HSE06 + spin-orbit coupling run on Ba₂Ca₂Bi₂Se in I4/mmm, No. 139, n-type carriers finished: peak relaxation-time-normalized power factor at 300 K = 2.6 ×10¹⁰ W/(m K² s)
HSE06 + spin-orbit coupling run on pyrochlore bismuth pyrotitanate, hole transport finished: peak relaxation-time-normalized power factor at 300 K = 38 ×10¹⁰ W/(m K² s), peak relaxation-time-normalized power factor at 600 K = 44 ×10¹⁰ W/(m K² s), peak relaxation-time-normalized power factor at 900 K = 46 ×10¹⁰ W/(m K² s)
HSE06 + spin-orbit coupling run on YPSe₂S₂ in P1̄, No. 2, n-type carriers finished: peak relaxation-time-normalized power factor at 300 K = 8.6 ×10¹⁰ W/(m K² s), peak relaxation-time-normalized power factor at 600 K = 19 ×10¹⁰ W/(m K² s), peak relaxation-time-normalized power factor at 900 K = 28 ×10¹⁰ W/(m K² s)
HSE06 + spin-orbit coupling run on Na₂SnTeO₆ in P2₁/c, No. 14, n-type carriers finished: peak relaxation-time-normalized power factor at 300 K = 2.7 ×10¹⁰ W/(m K² s), peak relaxation-time-normalized power factor at 600 K = 7.7 ×10¹⁰ W/(m K² s), peak relaxation-time-normalized power factor at 900 K = 14 ×10¹⁰ W/(m K² s)
r2SCAN + spin-orbit coupling run on YNbRh2Sb2 in Pmn21, holes (remark: The undoped crystal's own electrons and holes change the coefficient by 10 μV/K or more up to 10¹⁸ per cm³ at 600 K and up to 10¹⁹ at 900 K, and the second set's often at heavier doping and lower temperature too. Those values hang on the gap, and on giving electrons and holes the same relaxation time. HSE06 gives these bands a gap of 1.07 eV) finished: peak relaxation-time-normalized power factor at 300 K = 5.7 ×10¹⁰ W/(m K² s), peak relaxation-time-normalized power factor at 600 K = 18 ×10¹⁰ W/(m K² s), peak relaxation-time-normalized power factor at 900 K = 33 ×10¹⁰ W/(m K² s)
r2SCAN + spin-orbit coupling run on LuVO4 in Cmcm, holes finished: peak relaxation-time-normalized power factor at 300 K = 27 ×10¹⁰ W/(m K² s), peak relaxation-time-normalized power factor at 600 K = 38 ×10¹⁰ W/(m K² s), peak relaxation-time-normalized power factor at 900 K = 37 ×10¹⁰ W/(m K² s)
r2SCAN + spin-orbit coupling run on Ca4TiN4 in P-1, holes finished: peak relaxation-time-normalized power factor at 300 K = 8.3 ×10¹⁰ W/(m K² s), peak relaxation-time-normalized power factor at 900 K = 18 ×10¹⁰ W/(m K² s)
r2SCAN + spin-orbit coupling run on MgZn₂As₂ in P3̄m1, No. 164, n-type carriers (remark: The undoped crystal's own electrons and holes change the coefficient by 10 μV/K or more up to 10¹⁸ per cm³ at 600 K and up to 10¹⁹ at 900 K, and the second set's often at heavier doping and lower temperature too. Those values hang on the gap, and on giving electrons and holes the same relaxation time. r2SCAN usually makes a gap too narrow. HSE06 gives these bands a gap of 0.58 eV) finished: peak relaxation-time-normalized power factor at 300 K = 12 ×10¹⁰ W/(m K² s), peak relaxation-time-normalized power factor at 600 K = 34 ×10¹⁰ W/(m K² s), peak relaxation-time-normalized power factor at 900 K = 68 ×10¹⁰ W/(m K² s)